Computed values

orthorhombic PtNO2F6 in Cmmm
functional: rVV10
unit cell volume (20 atoms): 258.9 Å³
volume per atom: 12.95 Å³

Ta3Nb2VN6 in P-6
functional: PET-OMAD-S (machine-learned potential)
unit cell volume: 131.0 Å³
number of formula units Z: 1

trigonal PdK2C2 in P-3m1
functional: GGA-PBEsol
cell volume (5 atoms): 117.3 Å³

Zn2InScO5 in P63/mmc
functional: SevenNet-l3i5 (machine-learned potential)
cell volume V: 234.2 Å³
number of atoms in the cell: 18

trigonal TiZrHfTe6 in P3m1
functional: optB88-vdW
cell volume V: 275.4 Å³
number of atoms in the cell: 9

trigonal Ga3InN4 in P3m1
functional: r²SCAN
conventional cell volume (8 atoms): 99.54 Å³

trigonal MoW4Nb in P3m1
functional: PET-OMAD-S (machine-learned potential)
unit cell volume (6 atoms): 95.43 Å³
volume per atom: 15.90 Å³

BiSbTe3 in R3m
functional: vdW-DF-C09
unit cell volume (hexagonal axes): 503.5 Å³
number of formula units Z: 3
volume per atom: 33.56 Å³